Simulation summary

We ran r2SCAN+rVV10 on the (011) surface of Mg5InAl9Te20 (space group P1) and found that its surface energy is 0.6 J/m2.
We ran r2SCAN on BiP3O9 (space group P21/c) (at 600 K) and found that its intragranular κ_lat along the a axis (grain size 100 nm) is 0.89 W/(m·K), its b-axis lattice thermal conductivity of a single 100 nm grain is 1.2 W/(m·K) and its κ_L ∥ c (within one 100 nm grain) is 0.88 W/(m·K).
We ran r2SCAN on Tl3BS3 (space group P21/m, #11) and found that its V_zz(B) is 2.42 ×10²¹ V/m², its B-site field-gradient asymmetry parameter is 0.01, its magnitude of e²qQ/h at the B site is 2.37 MHz and its highest-frequency B NQR line is 1.19 MHz.
When NiSn2 (space group Cmce) is calculated with r2SCAN, the shortest Ni–Ni bond length is 2.68 Å and the shortest Ni–Sn bond length is 2.70 Å.
We ran r2SCAN on Sc8SiSe4S3 (space group R-3m, #166) and found that its bulk modulus B_0 is 91 GPa.
When Pd2TiSb (space group P4/mmm, #123) is calculated with r2SCAN, the shortest Pd–Pd bond length is 2.84 Å and the shortest Ti–Sb bond length is 2.84 Å.
When rhombohedral lanthanum nickel manganite (space group R-3, #148) is calculated with r2SCAN+U, the magnitude of e²qQ/h at the Ni site is 0.357 MHz, the highest-frequency Ni NQR line is 0.179 MHz, the V_zz(Mn) is 0.28 ×10²¹ V/m², the Mn-site field-gradient asymmetry parameter is 0.00, the magnitude of e²qQ/h at the Mn site is 2.24 MHz and the highest-frequency Mn NQR line is 0.673 MHz.
We ran r2SCAN on Nb5MoRu2 (space group I4/mmm, #139) and found that its N(E_F) is 0.56 per eV per atom.